* Ba$_2$AuP (space group R$\bar{3}$m): r²SCAN unit cell volume (hexagonal axes, Z = 3) 440.6 Å³, volume per atom 36.72 Å³
* Ta$_5$Ru (space group C2/m): PBEsol cell volume 201.3 Å³, number of formula units Z 2, volume per atom 16.78 Å³
* AgCuO$_2$ (space group C2/m): SOGGA volume of the unit cell (8 atoms) 92.11 Å³
* Ti$_2$CAs (space group P6$_3$/mmc): PBEsol unit cell volume (Z = 2) 103.2 Å³
* Cr$_2$Rh$_8$Zn (space group C2/m): r²SCAN volume of the conventional unit cell 299.0 Å³, number of formula units Z 2, volume per atom 13.59 Å³
* ZrPO$_4$ (space group Cm): r²SCAN unit cell volume (Z = 4) 330.2 Å³
* LiSb(BO3)2 (space group R-3): PBEsol conventional cell volume (hexagonal axes) 288.6 Å³, number of atoms in the cell 30
* KLaTe$_2$ (space group R$\bar{3}$m): r2SCAN+rVV10 unit cell volume (hexagonal axes) 460.6 Å³, number of formula units Z 3, volume per atom 38.38 Å³